DFT results

With hybrid DFT (HSE06), we obtain for Pd5In (P-62m, hexagonal) a unit cell volume of 93.96 Å³ and a number of formula units Z of 1.
Calculations on Y2Si (R-3m, rhombohedral) with rev-vdW-DF2 yield a unit cell volume (hexagonal axes) of 263.3 Å³, a number of formula units Z of 3 and a volume per atom of 29.25 Å³.
With PET-OMat-S (machine-learned potential), we obtain for PZO (Amm2, orthorhombic) a unit cell volume (Z = 2) of 149.9 Å³ and a volume per atom of 14.99 Å³.
Calculations on CdTiPAs (R3m, rhombohedral) with DFT (LDA) yield a unit cell volume (hexagonal axes) of 281.9 Å³, a number of atoms in the cell of 12 and a volume per atom of 23.49 Å³.
With PET-MAD-S 1.6 (machine-learned potential), we obtain for Pb3Si4Ge (Pm, monoclinic) a unit cell volume of 220.1 Å³ and a number of atoms in the cell of 8.
With PET-MAD (a learned potential that was trained on r²SCAN), at its own relaxed structure and not DFT's, we obtain for B33 HfPt (Cmcm, orthorhombic) a unit cell volume (8 atoms) of 149.0 Å³ and a volume per atom of 18.63 Å³.
Calculations on La2MgSiO6 (R-3) with DFT (r2SCAN) yield a unit cell volume (hexagonal axes) of 331.8 Å³, a number of atoms in the cell of 30 and a volume per atom of 11.06 Å³.
Calculations on Cu2TiN2 (P-3m1) with DFT-PBEsol yield a unit cell volume (Z = 1) of 49.50 Å³.
Calculations on RbOs2O6 (Fd-3m) with B3LYP yield a unit cell volume (72 atoms) of 1057 Å³ and a volume per atom of 14.68 Å³.
With OFR2, we obtain for L21 Ni2VGa a unit cell volume (Z = 4) of 187.7 Å³ and a volume per atom of 11.73 Å³.
With PET-OMat-S+D3(BJ) (machine-learned potential), we obtain for Mg2HgZnTe4 (C2, monoclinic) a unit cell volume of 515.4 Å³, a number of formula units Z of 2 and a volume per atom of 32.21 Å³.
With PET-OMat-S (machine-learned potential), we obtain for ordered AlAs0.75P0.25 (Cm, monoclinic) a unit cell volume of 365.3 Å³ and a number of atoms in the cell of 16.
With AM05, we obtain for CuNiSeTe (R3m, rhombohedral) a unit cell volume (hexagonal axes, 12 atoms) of 204.7 Å³.
Calculations on BaSeCl (Immm, orthorhombic) with r²SCAN+rVV10 yield a unit cell volume (12 atoms) of 399.8 Å³.
With DFT-PBEsol, we obtain for B2 ScZn a unit cell volume (2 atoms) of 36.02 Å³ and a volume per atom of 18.01 Å³.
With PET-OMAD-S (machine-learned potential), we obtain for ordered Cd0.2Zn0.8Te (Imm2, orthorhombic) a unit cell volume (20 atoms) of 583.2 Å³.
With DFT (r2SCAN), we obtain for Na7Mg8Au7HfSn3Sb2O28 (P1, triclinic) a unit cell volume of 683.8 Å³ and a number of atoms in the cell of 56.
With PET-MAD-S 1.6 (machine-learned potential), we obtain for Ta3Ti2W3 (Immm, orthorhombic) a unit cell volume of 271.3 Å³ and a number of atoms in the cell of 16.
With DFT (r2SCAN), we obtain for scandium(III) selenide (P-31m, trigonal) a unit cell volume of 243.4 Å³, a number of formula units Z of 2 and a volume per atom of 24.34 Å³.
Calculations on Ti2InC MAX phase with optB86b-vdW yield a unit cell volume (Z = 2) of 119.0 Å³.
With r²SCAN+SOC, we obtain for Th2Al (I4/mcm, tetragonal) a unit cell volume (12 atoms) of 338.6 Å³ and a volume per atom of 28.22 Å³.
With DFT-PBEsol, we obtain for Z-phase TaCrN a unit cell volume of 65.18 Å³, a number of formula units Z of 2 and a volume per atom of 10.86 Å³.
With DFT-PBE, we obtain for ordered RuGe0.25Sn0.75 (R3, rhombohedral) a unit cell volume (hexagonal axes, 24 atoms) of 405.3 Å³ and a volume per atom of 16.89 Å³.
With r²SCAN+rVV10, we obtain for cubic potassium fluorosilicate (Fm-3m, cubic) a unit cell volume (Z = 4) of 500.0 Å³.